## DyAu2Si2 [I4/mmm]
r²SCAN results
electrons per atom (filled shells, Dy 5d): 2.2
band centre from the Fermi level (filled shells, Dy 5d): -3.12 eV
electrons per atom (filled shells, Au 5d): 9.6
band centre from the Fermi level (filled shells, Au 5d): -5.94 eV
electrons per atom (filled shells, Si 3p): 3.2
band centre from the Fermi level (filled shells, Si 3p): -4.43 eV

## hexagonal EuSHBr [#186]
r2SCAN+rVV10 results
mean electron mass: 0.68 m_e

## amorphous In57Hf25Zn18 oxide
r2SCAN+rVV10 results
remark: a learned potential made the glass
mean Born charge (Hf): 4.88 e
mean Born charge (In): 3.27 e
mean Born charge (O): -2.26 e
mean Born charge (Zn): 2.14 e

## orthorhombic CrCs2Cl4 [#64]
HSE results
sizes of the largest moments within atomic spheres (Cr): 3.47 μB

## Ba2CuZn [P63/mmc]
r2SCAN+rVV10 results
energy above hull: 10 meV/atom
cohesive energy: 2.66 eV/atom
density: 4.62 g/cm³

## tetragonal NpTl2F6 [#136]
r2SCAN+U results
net moment: 0.33 μB/atom

## Ca2Au3Ga2 [Cmcm]
r²SCAN results
permittivity at 633 nm (ε1): -8.3
permittivity at 633 nm (ε2): 13

## trigonal SnGe5 [#156], at 3 gigapascals
SevenNet-l3i5 (machine-learned potential) results
volume: 24.3 Å³/atom

## hexagonal Al3RuY3Si2 [#189]
r²SCAN results
electrons per atom (filled shells, Si 3p): 3.1
band centre from the Fermi level (filled shells, Si 3p): -2.68 eV

## LiInGaAsS2 [Imm2]
r²SCAN results
energy of formation: -0.86 eV/atom

## tetragonal C10H4Cl8N2Zn [#102]
r2SCAN+rVV10 results
distance to the next valence band: 0.00 eV

## monoclinic TaMgLaSrO6 [#7]
r²SCAN results
elastic constant (C44): 99.2 GPa
elastic constant (C55): 94.1 GPa
elastic constant (C66): 71.6 GPa
elastic constant (C15): 2.5 GPa
elastic constant (C25): 0.2 GPa
elastic constant (C35): -0.7 GPa

## triclinic Nb5FeO14 [#2]
r²SCAN results
bulk modulus: 151 GPa

## triclinic BaCu2As2O8 [#2]
r2SCAN shifted to the HSE06 gap results
onset of direct absorption at 1 per μm: 4.08 eV
calculated onset above band gap: 0.00 eV
onset of direct absorption at 10 per μm: 4.13 eV
direct absorption at 589 nm: 0.00 per μm
efficiency of an ideal solar cell 0.5 μm thick by direct absorption: 0.0 %

## rhombohedral GaLaSe2 [#166]
r2SCAN+rVV10 results
shear modulus: 21 GPa
Young's modulus: 54 GPa

## TiCoCu [Cmcm]
r²SCAN results
electrons per atom (filled shells, Ti 3d): 3.0
band centre from the Fermi level (filled shells, Ti 3d): -2.36 eV
electrons per atom (filled shells, Co 3d): 7.9
band centre from the Fermi level (filled shells, Co 3d): -2.24 eV
electrons per atom (filled shells, Cu 3d): 9.7
band centre from the Fermi level (filled shells, Cu 3d): -3.33 eV

## trigonal Ti2ZrN3 [#164], O-for-N substitution (O_N) (site 4 of 4), 1-in-24 replacement
LDA results
density of states within about 0.4 eV of the Fermi level: 0.383 states/eV per atom

## monoclinic HgBiO2Cl [#11]
HSE results
calculated least direct gap: 3.26 eV
calculated band gap with spin-orbit coupling: 3.06 eV
calculated least direct gap with spin-orbit coupling: 3.22 eV

## monoclinic ordered ZrGe0.75Si0.25 [#6]
r²SCAN results
unscreened plasma energy of free electrons: 2.46 eV
lowest plasmon: 17.71 eV
sunlight absorbed by an opaque piece: 46 %
daylight through a 10 nm film: 28 %
width of hyperbolic range: 0.00 eV
mean interband ε2 from 800 to 2500 nm: 41

## CaMg4Rh [Pmma]
r²SCAN results
shear modulus: 22.6 GPa
Young's modulus: 57.7 GPa
Poisson ratio: 0.28
density: 2.89 g/cm³
hydrostatic bulk modulus: 42.8 GPa
universal anisotropy index: 0.60

## ZrSi [Cmmm]
LDA results
density of states within about 0.2 eV of the Fermi level: 0.481 states/eV per atom
mean Fermi velocity: 4.331 10⁵ m/s

## hexagonal CmCl3 [#176], at T = 300 K
r²SCAN results
cubic forces at classical thermal displacements percent of harmonic: 16
four phonon percent of heat carrying phonons scattering: 5
tunnelling percent of conductivity: 10

## 21R-SiC, Al-for-C substitution (Al_C), Wyckoff position 3a (0, 0, 0.27)
r2SCAN with HSE06 band edges results
remark: further charges may be stable
transition level above valence band (0/-1): 2.35 eV
transition level below conduction band (0/-1): 0.38 eV
lab value: SiC (4H, P63mc): defect level above the valence band 190 meV (for Al, acceptor, shallowest reported), defect level above the valence band 190 meV (for Al, acceptor, shallower of two levels, thermal admittance spectroscopy)

## tetragonal ZrOS [#129]
r2SCAN shifted to the HSE06 gap results
calculated onset above band gap: 0.78 eV
onset of direct absorption at 10 per μm: 3.14 eV
direct absorption at 589 nm: 0.45 per μm
efficiency of an ideal solar cell 0.5 μm thick by direct absorption: 13.6 %

## orthorhombic Sr2GeO4 [#70], valence-band holes
r2SCAN with spin–orbit coupling results
Seebeck coefficient at 900 K (doping 1e+18 per cm³): 825 μV/K
Seebeck coefficient at 900 K (doping 1e+19 per cm³): 626 μV/K
Seebeck coefficient at 900 K (doping 1e+20 per cm³): 428 μV/K
Seebeck coefficient at 900 K (doping 1e+21 per cm³): 231 μV/K

## Gd2YN3 [P-3m1]
r²SCAN results
reflectance (450 nm): 25 %
reflectance (550 nm): 26 %
reflectance (633 nm): 28 %
reflectance (650 nm): 28 %

## trigonal BiTe [#164]
r2SCAN+rVV10 results
permittivity at 633 nm (ε1): 17
permittivity at 633 nm (ε2): 55

## tetragonal TlPt5As [#123]
r2SCAN with spin–orbit coupling results
remark: The undoped crystal's own electrons and holes change the coefficient by 10 μV/K or more up to 10²⁰ per cm³ at 300 K, up to 10²¹ at 600 K and up to 10²¹ at 900 K, and the second set's often at heavier doping and lower temperature too. Those values, of which some even have their sign reversed, hang on the overlap, and on giving electrons and holes the same relaxation time. r2SCAN can close a real gap. HSE06 gives these bands no gap
undoped conductivity over relaxation time (a, 300 K): 130 ×10¹⁸ per Ω m s
undoped conductivity over relaxation time (a, 600 K): 140 ×10¹⁸ per Ω m s
undoped conductivity over relaxation time (a, 900 K): 140 ×10¹⁸ per Ω m s
undoped conductivity over relaxation time (c, 300 K): 210 ×10¹⁸ per Ω m s
undoped conductivity over relaxation time (c, 600 K): 210 ×10¹⁸ per Ω m s
undoped conductivity over relaxation time (c, 900 K): 210 ×10¹⁸ per Ω m s

## Sb4Se3S3 [Pmc21], Ni on Sb's site, site 2b at 0.5 0.42 0.94, in the growth that favours it most
r2SCAN+rVV10 with HSE06 band edges results
formation energy with Fermi level in mid gap: 1.04 eV

## LaNiZn [P-62m]
r²SCAN results
absorption of a small sphere in water (400 to 700 nm): 17 μm²/μm³
absorption of a small sphere in water (700 to 1350 nm): 5.1 μm²/μm³

## TaWIr10 [C2/m]
LDA results
calculated band gap: 0.00 eV

## trigonal Ga7Ag2 [#162]
r²SCAN results
interband ε2 (3 eV): 10
interband ε2 (5 eV): 2.3